Calculations on GdO12P4Tl [C2/c] with DFT (r2SCAN) yield a magnitude of the Gd spin magnetic moment with spin-orbit coupling of 6.87 μ_B and a total spin moment (SOC included) of 6.97 μB per formula unit.
With DFT (PBEsol), we obtain for Mg3BN3 (magnesium boron nitride) [P63/m] (remark: doubtful) a phonon thermal conductivity along the c-axis at 300 K of 13.46 W/(m·K).
With r2SCAN+U, we obtain for NiP2O7 [P-1] an elastic constant C45 of 1.8 GPa, an elastic constant C46 of 10.3 GPa and an elastic constant C56 of -2.0 GPa.
With hybrid DFT (HSE06), we obtain for Al3Ga2O8 [C2/m] a calculated electronic band gap of 0.00 eV.
With r2SCAN+rVV10 with HSE06 band edges, we obtain for the SiO2 (100) (I-42d)/ScAlO3 (100) interface a VBO (film − the substrate) of -1.93 eV and a CBO (film − the substrate) of -0.63 eV.
With DFT (r2SCAN), we obtain for Ho2InNi2 [P4/mbm] a density of states at the Fermi energy of 0.57 per eV per atom.
With DFT (r2SCAN), we obtain for a (110)-oriented CuIrO4 surface [Cmmm] (terminated by half a plane of Cu over O) an average surface stress (f_xx + f_yy)/2 (positive in tension) of -1.6 N/m.
Calculations on Ag3BiSe4 [I-42m] with r2SCAN+rVV10 yield an elastic constant C11 of 58.4 GPa, an elastic constant C12 of 49.9 GPa, an elastic constant C13 of 49.7 GPa, an elastic constant C33 of 57.5 GPa, an elastic constant C44 of 13.0 GPa and an elastic constant C66 of 12.2 GPa.
Calculations on Rb3TaCl7 [P4/mbm] with r2SCAN+rVV10 yield a cohesion energy calculated with SO coupling of 3.76 eV per atom.
Calculations on Eu3Pt2 [R-3] with DFT (r2SCAN) yield a closest Eu–Pt contact distance of 2.97 Å.
With r2SCAN+rVV10, we obtain for P2S6Zr [Fdd2] an effective electron mass in the c direction of 1.8 m_0, an electron effective mass along the a axis of 3.9 m_0 and an electron effective mass along the b axis of 6.8 m_0.
With r2SCAN+rVV10, we obtain for Ba2InIr [Cm] a log-log slope of magnetic moment versus volume of -8.21 and a K of 10.1 GPa.
With DFT (r2SCAN), we obtain for CuNi2Pd5 [I4/mmm] a density ρ of 10.7 g cm⁻³.
With DFT (r2SCAN), we obtain for Ge4ScTi6 [R-3m] a Ti quadrupolar coupling magnitude of 22.6 MHz and a position of the highest-frequency peak in the titanium NQR spectrum of 4.77 MHz.
Calculations on Si0.66C0.34 glass (ρ = 2.531 g/cm³) with r2SCAN+rVV10 (remark: a learned potential made the glass) yield a Young's modulus of 180.476 GPa, a bond length averaged over all bonds of 2.072 Å, a formation energy relative to the pure elements of 0.245 eV per atom and a mean normal stress (positive in compression) of -5.881 GPa.
With r2SCAN+rVV10, we obtain for MoS5SeTa2 [Cm] a V/N of 19.4 Å^3/atom.
With r2SCAN+rVV10, we obtain for a CdSnAs2 (100)/cubic CdS (100) stack, coincidence cell 2 an interface separation work (W_sep) of 1.97 J/m2 and a minimum atom–atom separation across the interface of 2.48 Å.
Calculations on Mg2SSe [R-3m] with r2SCAN+rVV10 yield a calculated electronic band gap of 2.64 eV.
Calculations on NaCl-type cerium monoxide with r2SCAN+U yield a closest Ce–O contact distance of 2.53 Å.
Calculations on Gd3BiRh4O14 [R-3m] with DFT (r2SCAN) yield a ΔH_f of -1.98 eV per atom.
Calculations on BiGa2Pd9 [P4/mmm] with DFT (r2SCAN) yield a Re(ε) at 633 nm of -8.5 and an imaginary permittivity ε″ at 633 nm of 35.
With r2SCAN+rVV10 with HSE06 band edges, we obtain for Fm-3m MgSe(100) on Fm-3m SrTe(100) a VBO (film − the substrate) of -0.63 eV and a CBO (film − the substrate) of -0.29 eV.
With DFT (r2SCAN), we obtain for Pt2ScSn [Pmmn] a mean imaginary part of the interband dielectric function from 800 to 2500 nm of 34.
With rVV10, we obtain for a two-dimensional (2D) nanosheet of Cl2HLa [R3m] (2-layer slab) a cleavage energy E_cl of 0.26 J/m2.